Calculations on Ti3TaNb2Mo3Al3 in Cmm2 with optB88-vdW (remark: doubtful: it includes the strain energy of another functional's geometry) yield an energy of mixing from TiNbMoAl and TiTaMoAl in the P4mm structure of 0.209 meV/atom.